Simulation summary

| Compound | Space group | Theory | Result | experimental value |
|---|---|---|---|---|
| BaSrMg<sub>2</sub>Ge<sub>2</sub> | #99 | r²SCAN | shear modulus G 28.2 GPa; modulus of elasticity in tension 68.1 GPa; Poisson's ratio σ 0.21; ρ 4.20 g/cm3; bulk modulus B 38.6 GPa; universal anisotropy index A^U 0.41 | - |
| Rb2HgSnTe4 | I-42m | r2SCAN+rVV10 | shear modulus G 11.8 GPa; modulus of elasticity in tension 29.5 GPa; Poisson's ratio σ 0.25; ρ 5.80 g/cm3; bulk modulus B 19.9 GPa; universal anisotropy index A^U 0.20 | - |
| ScHf3N4 | Pm-3m | r²SCAN | shear modulus G 185 GPa; modulus of elasticity in tension 451 GPa | - |
| ilmenite-type ZnTiO<sub>3</sub> | - | r²SCAN | shear modulus G 63 GPa; modulus of elasticity in tension 170 GPa | - |
| CaZrTi2O7 | P-1 | r²SCAN | shear modulus G 92 GPa; modulus of elasticity in tension 235 GPa | - |
| Zr<sub>2</sub>CuZn | #123 | r²SCAN | shear modulus G 27.5 GPa; modulus of elasticity in tension 76.7 GPa; Poisson's ratio σ 0.39; ρ 7.27 g/cm3; bulk modulus B 118 GPa; universal anisotropy index A^U 2.0 | - |
| Co<sub>3</sub>Al<sub>3</sub>Si<sub>4</sub> | #229 | r²SCAN | shear modulus G 61.0 GPa; modulus of elasticity in tension 162 GPa; Poisson's ratio σ 0.33; ρ 4.73 g/cm3; bulk modulus B 160 GPa; universal anisotropy index A^U 0.90 | - |
| LaMn2Si2B | P4/mmm | r²SCAN | shear modulus G 87.6 GPa; modulus of elasticity in tension 208 GPa; Poisson's ratio σ 0.19; ρ 5.57 g/cm3; bulk modulus B 110 GPa; universal anisotropy index A^U 0.04 | - |
| Pb<sub>3</sub>(AsO<sub>4</sub>)<sub>2</sub> | #14 | r²SCAN | shear modulus G 25.1 GPa; modulus of elasticity in tension 64.2 GPa; Poisson's ratio σ 0.28; ρ 7.46 g/cm3; bulk modulus B 45.8 GPa; universal anisotropy index A^U 0.87 | density = 7.8 g/cm³ |
| Mg<sub>2</sub>ZrCu | #139 | r²SCAN | shear modulus G 39.9 GPa; modulus of elasticity in tension 101 GPa; Poisson's ratio σ 0.27; ρ 4.41 g/cm3; bulk modulus B 71.3 GPa; universal anisotropy index A^U 0.70 | - |
| Li3SbO3 | I-43m | r²SCAN | shear modulus G 50.7 GPa; modulus of elasticity in tension 118 GPa; Poisson's ratio σ 0.17; ρ 4.01 g/cm3; bulk modulus B 58.9 GPa; universal anisotropy index A^U 0.07 | - |
| Y2CoNi3P4 | P-4m2 | r²SCAN | shear modulus G 77.4 GPa; modulus of elasticity in tension 199 GPa; Poisson's ratio σ 0.28; ρ 6.30 g/cm3; bulk modulus B 152 GPa; universal anisotropy index A^U 0.15 | - |
| La<sub>3</sub>Cu<sub>2</sub>B<sub>2</sub>N<sub>3</sub> | #139 | r²SCAN | shear modulus G 68.0 GPa; modulus of elasticity in tension 175 GPa; Poisson's ratio σ 0.29; ρ 6.90 g/cm3; bulk modulus B 137 GPa; universal anisotropy index A^U 0.52 | - |
| NdAu2Si2 | I4/mmm, #139 | r²SCAN | shear modulus G 55.8 GPa; modulus of elasticity in tension 145 GPa; Poisson's ratio σ 0.30; ρ 10.4 g/cm3; bulk modulus B 122 GPa; universal anisotropy index A^U 0.48 | - |
| Hf3Zr | Pmm2 | r²SCAN | shear modulus G 56.9 GPa; modulus of elasticity in tension 145 GPa; Poisson's ratio σ 0.27; ρ 11.5 g/cm3; bulk modulus B 107 GPa; universal anisotropy index A^U 0.02 | - |
| Sr<sub>2</sub>NiRh<sub>3</sub>Ga<sub>4</sub> | #115 | r²SCAN | shear modulus G 31.8 GPa; modulus of elasticity in tension 86.4 GPa; Poisson's ratio σ 0.36; ρ 7.32 g/cm3; bulk modulus B 102 GPa; universal anisotropy index A^U 0.25 | - |
| Sr2IrNbO6 | P2_1/m, #11 | r²SCAN | shear modulus G 67.1 GPa; modulus of elasticity in tension 180 GPa; Poisson's ratio σ 0.34; ρ 7.30 g/cm3; bulk modulus B 185 GPa; universal anisotropy index A^U 1.6 | - |
| SrNiN<sub>3</sub> | #12 | r²SCAN | shear modulus G 14.4 GPa; modulus of elasticity in tension 39.1 GPa; Poisson's ratio σ 0.35; ρ 3.69 g/cm3; bulk modulus B 42.3 GPa; universal anisotropy index A^U 3.1 | - |
| MgTe2O5 | Pbcn | r²SCAN | shear modulus G 39.8 GPa; modulus of elasticity in tension 99.3 GPa; Poisson's ratio σ 0.25; ρ 5.11 g/cm3; bulk modulus B 65.3 GPa; universal anisotropy index A^U 0.44 | - |
| Sc<sub>2</sub>MgTi | #123 | r²SCAN | shear modulus G 37.2 GPa; modulus of elasticity in tension 92.0 GPa; Poisson's ratio σ 0.24; ρ 3.00 g/cm3; bulk modulus B 57.9 GPa; universal anisotropy index A^U 2.3 | - |
| SrZrV<sub>2</sub>O<sub>8</sub> | #12 | r²SCAN | shear modulus G 31.6 GPa; modulus of elasticity in tension 80.0 GPa; Poisson's ratio σ 0.26; ρ 3.66 g/cm3; bulk modulus B 47.4 GPa; universal anisotropy index A^U 1.4 | - |
| orthorhombic Ni<sub>3</sub>Sb | - | r²SCAN | shear modulus G 57.8 GPa; modulus of elasticity in tension 157 GPa; Poisson's ratio σ 0.36; ρ 9.87 g/cm3; bulk modulus B 189 GPa; universal anisotropy index A^U 0.33 | - |
| Pt7Au | Fm-3m | r²SCAN | shear modulus G 53.5 GPa; modulus of elasticity in tension 150 GPa; Poisson's ratio σ 0.40; ρ 20.9 g/cm3; bulk modulus B 256 GPa; universal anisotropy index A^U 0.75 | - |
| Co<sub>2</sub>O(PO<sub>4</sub>) | #15 | r2SCAN+U | shear modulus G 52.5 GPa; modulus of elasticity in tension 142 GPa; Poisson's ratio σ 0.35; ρ 4.40 g/cm3; bulk modulus B 155 GPa; universal anisotropy index A^U 1.3 | - |
| CaAgAs<sub>2</sub> | #62 | r²SCAN | shear modulus G 21 GPa; modulus of elasticity in tension 56 GPa | - |
| MgVMo<sub>3</sub>N<sub>6</sub> | #182 | r²SCAN | shear modulus G 184 GPa; modulus of elasticity in tension 446 GPa | - |
| CuNbO<sub>3</sub> | #167 | r²SCAN | shear modulus G 60.5 GPa; modulus of elasticity in tension 167 GPa; Poisson's ratio σ 0.38; ρ 6.16 g/cm3; bulk modulus B 227 GPa; universal anisotropy index A^U 3.0 | - |
| NdYBr<sub>3</sub> | #12 | r2SCAN+rVV10 | shear modulus G 15 GPa; modulus of elasticity in tension 38 GPa | - |
| Cu2MnGaSe4 | I-4 | r²SCAN | shear modulus G 20.1 GPa; modulus of elasticity in tension 54.6 GPa; Poisson's ratio σ 0.36; ρ 5.34 g/cm3; bulk modulus B 65.2 GPa; universal anisotropy index A^U 0.95 | - |
| Zr<sub>4</sub>C<sub>2</sub>P | #63 | r²SCAN | shear modulus G 109 GPa; modulus of elasticity in tension 271 GPa; Poisson's ratio σ 0.24; ρ 6.29 g/cm3; bulk modulus B 176 GPa; universal anisotropy index A^U 0.26 | - |
| MgFe2Al9 | P6/mmm | r²SCAN | shear modulus G 58.5 GPa; modulus of elasticity in tension 140 GPa; Poisson's ratio σ 0.20; ρ 3.28 g/cm3; bulk modulus B 66.2 GPa; universal anisotropy index A^U 1.7 | - |
| Sr2NiCuN | P4/mmm | r²SCAN | shear modulus G 33.9 GPa; modulus of elasticity in tension 86.6 GPa; Poisson's ratio σ 0.28; ρ 5.09 g/cm3; bulk modulus B 62.8 GPa | - |